When KHCO2 (space group Cmcm) is calculated with r2SCAN, the cell volume is 273.8 Å³ and the number of formula units Z is 4.
When cubic ZnTe is calculated with PBE, the cell volume V is 236.0 Å³ and the number of formula units Z is 4.
When HfZrTiO$_6$ (space group Imm2) is calculated with r2SCAN, the unit cell volume (18 atoms) is 185.5 Å³.
We ran MS0 on NaCaSb (space group F$\bar{4}$3m) and found that its cell volume (Z = 4) is 406.9 Å³.
We ran PBEsol on GaGeIO$_6$ (space group P312) and found that its conventional cell volume (9 atoms) is 110.7 Å³.
When Ta$_6$W$_5$Co (space group Immm) is calculated with HSE12, the volume of the unit cell is 393.1 Å³, the number of atoms in the cell is 24 and the volume per atom is 16.38 Å³.
When SrCdI$_4$ (space group Cmcm) is calculated with r2SCAN, the unit cell volume (24 atoms) is 1098 Å³.
We ran r2SCAN on BaNi$_2$Ge (space group Pmmn) and found that its cell volume (Z = 2) is 164.0 Å³.
When Hf$_3$NbC$_4$ (space group P4/mmm) is calculated with WC, the unit cell volume is 95.87 Å³ and the number of formula units Z is 1.
When In$_2$AlP$_3$ (space group C222$_1$) is calculated with r2SCAN, the unit cell volume is 571.9 Å³ and the number of formula units Z is 4.
When Ca2CuO3 (space group Immm) is calculated with r2SCAN, the volume of the unit cell (Z = 2) is 148.8 Å³.
When Ba$_3$Eu$_3$Ca$_2$Mg$_4$ (space group I4/mmm) is calculated with HISS (remark: not the ground state), the unit cell volume (Z = 2) is 1046 Å³.
When Na$_2$CdSnS$_4$ (space group C2) is calculated with r2SCAN+D4, the unit cell volume is 437.8 Å³ and the number of formula units Z is 2.
When Bi$_2$Te$_2$O$_7$ (space group C2/m) is calculated with r2SCAN, the unit cell volume (Z = 2) is 370.4 Å³.
When Al2GaB6 (space group R-3m) is calculated with PET-OMat-S (machine-learned potential), the volume of the unit cell (hexagonal axes, 27 atoms) is 240.7 Å³.
When Cs$_3$In$_2$I$_5$ (space group C2/m) is calculated with PET-MAD-S 1.6 (machine-learned potential), the volume of the conventional unit cell is 1017 Å³ and the number of atoms in the cell is 20.
When double perovskite Ba$_2$CuWO$_6$ is calculated with PBE, the conventional cell volume is 277.8 Å³, the number of atoms in the cell is 20 and the volume per atom is 13.89 Å³.
We ran r2SCAN on Ga$_7$Ge$_5$ (space group Cm) and found that its conventional cell volume (Z = 2) is 441.3 Å³ and its volume per atom is 18.39 Å³.
When HfRuNiSi$_2$ (space group I$\bar{4}$m2) is calculated with PET-OMAD-S (machine-learned potential), the unit cell volume is 141.4 Å³ and the number of atoms in the cell is 10.
When TaSnSe$_2$ (space group P$\bar{6}$m2) is calculated with r2SCAN, the unit-cell volume (Z = 1) is 94.65 Å³.
We ran PBEsol on CsMgAgSe2 (space group Cmme) and found that its volume of the conventional unit cell is 582.1 Å³ and its number of formula units Z is 4.
We ran HSE06 on CuAl2-type Ta$_2$Ni and found that its cell volume (Z = 4) is 185.3 Å³.
We ran HSE06 on Zr$_2$Co$_2$FeNi (space group C2/m) (remark: doubtful) and found that its volume of the conventional unit cell is 179.1 Å³, its number of formula units Z is 2 and its volume per atom is 14.92 Å³.
We ran PET-OMAD-S+D3(BJ) (machine-learned potential) on BiSbSe$_2$Te (space group C2/m) and found that its unit cell volume (Z = 4) is 545.2 Å³.
When Sc$_2$Mn$_2$Ga$_2$C (space group C2/m) is calculated with r2SCAN, the cell volume V is 201.2 Å³, the number of formula units Z is 2 and the volume per atom is 14.37 Å³.
We ran revPBE on schafarzikite (FeSb$_2$O$_4$) and found that its unit cell volume is 470.7 Å³ and its number of formula units Z is 4.
When Mg4Au5Bi (space group P4/mmm) is calculated with r2SCAN, the volume of the conventional unit cell (Z = 1) is 188.7 Å³.
We ran r2SCAN on Y$_2$Ag$_3$AuIn$_2$ (space group P$\bar{4}$m2) and found that its unit-cell volume (Z = 1) is 167.8 Å³ and its volume per atom is 20.98 Å³.
When BaSrZn$_2$Sn$_2$ (space group P$\bar{3}$m1) is calculated with r2SCAN, the unit cell volume is 179.3 Å³ and the number of formula units Z is 1.
We ran r2SCAN on Sc$_6$Al$_4$B$_9$ (space group P$\bar{3}$m1) and found that its conventional cell volume is 473.9 Å³ and its number of formula units Z is 2.
When Fe4GeAs3 (space group Pm) is calculated with r2SCAN, the cell volume V is 111.7 Å³, the number of atoms in the cell is 8 and the volume per atom is 13.96 Å³.
When cubic perovskite CaNbO3 (space group Pm-3m) is calculated with MACE-MPA-0 (machine-learned potential), the volume of the conventional unit cell is 65.85 Å³ and the number of formula units Z is 1.